Computed values

| formula | space group | system | functional | remark | formation energy [eV per atom] | observed |
|---|---|---|---|---|---|---|
| SrIrPdGa2 | I-4m2 | - | r2SCAN meta-GGA | - | -0.69 | - |
| CuLa | No. 166 | - | rev-vdW-DF2 | - | -0.12 | - |
| PbSbO2I | Cmcm | - | DFT (PBEsol) | - | -1.21 | - |
| Ru6Sr7O21 | No. 146 | - | r2SCAN meta-GGA | - | -2.07 | - |
| Al3Ni2Nb | No. 123 | - | rMS-RPBEl | - | -0.58 | - |
| HfWSi | Ima2 | - | HSE06 hybrid DFT | doubtful: it includes the strain energy of another functional's geometry | -0.43 | - |
| Ti5ZrMg4O16 | No. 1 | NM calculation | r²SCANh | - | -3.26 | - |
| Ni2Ge3S3 | No. 148 | - | r2SCAN meta-GGA | - | -0.33 | - |
| Co2NbSc | No. 123 | - | r2SCAN meta-GGA | - | -0.23 | - |
| NbZrO4 | No. 15 | - | r2SCAN meta-GGA | - | -3.19 | - |
| Sr2Cu2Zn15 | R-3m | - | r2SCAN meta-GGA | - | -0.17 | - |
| Fe8Mn | No. 139 | - | r2SCAN meta-GGA | - | 0.05 | - |
| Ir4Sb4TeSe3 | No. 146 | - | PET-OMat-S (machine-learned potential) | - | -0.42 | - |
| TiNbFe3Pt3 | Pmm2 | 1 + 1 superlattice | r2SCAN meta-GGA | doubtful: it includes the strain energy of another functional's geometry | -0.46 | - |
| WY2N4 | No. 14 | - | r2SCAN meta-GGA | - | -1.44 | - |
| Cs2GeCl5I | No. 107 | - | optB88-vdW | doubtful: it includes the strain energy of another functional's geometry | -1.57 | - |
| PtSrSi3 | No. 107 | - | r2SCAN meta-GGA | - | -0.69 | - |
| Pt2RuSc3 | No. 164 | - | optB86b-vdW | doubtful: it includes the strain energy of another functional's geometry | -1.05 | - |
| Ni2CaO4 | No. 70 | - | HSE06 hybrid DFT | - | -1.61 | - |
| Mg3Li2Si2 | No. 160 | - | r2SCAN meta-GGA | - | -0.24 | - |
| W4HfTa | No. 12 | - | PET-MAD-S 1.6 (machine-learned potential) | - | -0.05 | - |
| Ga2Te3 | Cm | - | r²SCAN+rVV10 | - | -0.29 | Ga2Te3 (α, F-43m): formation enthalpy = -239 kJ/mol |
| Sc6SeS3 | No. 11 | - | r2SCAN meta-GGA | - | -1.59 | - |
| Zn4Au5Ge | No. 123 | - | r2SCAN meta-GGA | - | -0.11 | - |
| VTiTa3N5 | No. 156 | - | DFT-LDA | doubtful: it includes the strain energy of another functional's geometry | -1.84 | - |
| GaCu3Ca2 | No. 8 | - | PET-OMat-S (machine-learned potential) | - | -0.24 | - |
| MnAl2I2Cl6 | C2/m | - | r²SCAN+U+rVV10 | - | -1.45 | - |
| Sn2Ga3RhLa3 | No. 189 | - | r2SCAN meta-GGA | - | -0.78 | - |
| AlAuCa | No. 129 | - | r²SCAN+SOC | - | -0.74 | - |
| Al5N2PAs2 | R3m | - | MS0 | doubtful: it includes the strain energy of another functional's geometry | -0.62 | - |
| LiNiO6I | P312 | - | DFT (PBEsol) | - | -0.85 | - |
| Mn4ZrB2 | No. 65 | - | r2SCAN meta-GGA | - | -0.35 | - |